Calculated properties

| Compound | Space group | System | Method | Remark | Result |
|---|---|---|---|---|---|
| CaCuBi(10-10) surface | P63mc, hexagonal | film 15.9 angstroms in thickness | DFT-PBEsol | - | work function 3.96 eV |
| Fr2BaZn3F12 | R-3m, rhombohedral | - | DFT-r2SCAN | - | mean Bader basin volume (Fr) 38.8 Å³; mean Bader basin volume (Ba) 23.5 Å³; mean Bader basin volume (Zn) 7.6 Å³; mean Bader basin volume (F) 14.8 Å³ |
| KCr3F9 | Amm2, orthorhombic | - | DFT-HSE06 | - | sizes of the largest moments within atomic spheres (Cr) 2.72 μB |
| BaGaGeH(11-20) surface | P3m1, trigonal | film 10.8 angstroms in thickness | HISS+SOC | - | surface ionization energy 3.92 eV |
| LiRuIn2 | Fm-3m, cubic | - | DFT-r2SCAN | - | rms displacement along one axis at 298 K (Li) 0.125 Å; rms displacement along one axis at 298 K (Ru) 0.091 Å; rms displacement along one axis at 298 K (In) 0.087 Å |
| Lu2Ru0.75Sn1.25O7 | Fd-3m | random alloy | DFT-r2SCAN | - | mixing energy 7.7 meV/atom; interaction parameter 0.181 eV per shared site; density 8.57 g/cm³; volume above Vegard's law 0.0 % |
| FeNiGe | P21/m, monoclinic | - | DFT-r2SCAN | - | nearest neighbours (Ni–Ge) 2.37 Å; nearest neighbours (Fe–Ge) 2.48 Å |
| CaAg2F8 | I422, tetragonal | - | r2SCAN with spin–orbit coupling | - | undoped conductivity over relaxation time (900 K) 0.00021 ×10¹⁸ per Ω m s |
| Sc3Sb2Te | Immm, orthorhombic | - | DFT-r2SCAN | - | plasma energy 3.7 eV; root mean square Fermi speed 0.59 ×10⁶ m/s; coupling weighted logarithmic mean phonon energy 18 meV; coupling weighted root mean square phonon energy 20 meV; lambda times mean square phonon energy 82 meV²; phonon energy below which half of lambda lies 22 meV |
| baddeleyite (ZrO2) | - | Mg_Zr | DFT-HSE06 | the host may rearrange around Mg_Zr(+1) | net spin moment (charge +1) 1 μB |
| KYbMo2O8 | Pbcn, orthorhombic | - | DFT-r2SCAN | - | energy above hull 0.0 meV/atom; cohesive energy 5.60 eV/atom; density 4.84 g/cm³; formation energy with spin-orbit coupling -2.543 eV/atom |
| BaSrInNbO6 | F-43m, cubic | - | DFT-r2SCAN | has imaginary modes; without LO-TO splitting | top optical phonon 826 cm-1 |
| apatite-type Sr5V3O12Br | - | - | DFT-r2SCAN | - | elastic constant (C11) 81.0 GPa; elastic constant (C12) 16.7 GPa; elastic constant (C13) 57.9 GPa; elastic constant (C33) 144 GPa; elastic constant (C44) 32.9 GPa |
| NbW2Se4S2 | R3m, rhombohedral | - | r2SCAN+rVV10 | - | electrons per atom (filled shells, Nb 4d) 4.0; electrons per atom (filled shells, W 5d) 5.0; band centre from the Fermi level (filled shells, W 5d) -2.97 eV; electrons per atom (filled shells, Se 4p) 4.2; band centre from the Fermi level (filled shells, Se 4p) -3.51 eV; electrons per atom (filled shells, S 3p) 4.4 |
| YNiAu | P21/c, monoclinic | Ag_Au, sublattice concentration 1/8 | SOGGA | doubtful: it includes the strain energy of another functional's geometry | substitution energy 0.76 eV |
| NaAlSe2(1 1 0) surface | I4/mcm, tetragonal | - | DFT-r2SCAN | may be polar | surface energy 0.95 J/m2 |
| Ba3Bi2RuO9 | P-1 | - | DFT-r2SCAN | - | mean electron mass 0.82 m_e |
| NbCr2InB4 | Pmmm, orthorhombic | at the lattice parameters of VCr2InB4 | DFT-r2SCAN | - | mean distance to the nearest neighbour 1.994 Å; mean distance from the Nb site to its 12 nearest neighbours 2.340 Å |
| Rb2PbSn2S4 | C2/m, monoclinic | - | r2SCAN+rVV10 | - | energy above hull 44 meV/atom; cohesive energy 3.52 eV/atom; density 4.69 g/cm³; formation energy with spin-orbit coupling -0.825 eV/atom |
| BaSrY4O8 | Pmc21 | - | DFT-r2SCAN | - | nearest neighbours (Y–O) 2.21 Å; nearest neighbours (Sr–O) 2.61 Å; nearest neighbours (Ba–O) 2.71 Å |
| MoNi2Zn | P4/mmm, tetragonal | - | PET-OMat-S (machine-learned potential) | - | lowest optical phonon at the zone centre (negative if imaginary) 138.7 cm⁻¹ |
| MgGa2 | P63/mmc, hexagonal | - | DFT-r2SCAN | - | absorption of a small sphere in water (400 to 700 nm) 5.7 μm²/μm³; absorption of a small sphere in water (700 to 1350 nm) 2.6 μm²/μm³ |
| γ-CaSO4 | P6222, hexagonal | p-type transport | HSE06 with spin–orbit coupling | - | Seebeck coefficient at 300 K (doping 1e+18 per cm³) 666 μV/K; Seebeck coefficient at 300 K (doping 1e+19 per cm³) 468 μV/K; Seebeck coefficient at 300 K (doping 1e+20 per cm³) 274 μV/K; Seebeck coefficient at 300 K (doping 1e+21 per cm³) 110 μV/K |
| Sc4IrCoNi2 | R-3m, rhombohedral | - | DFT-HSE06 | - | density of states within about 0.2 eV of the Fermi level 0.492 states/eV per atom |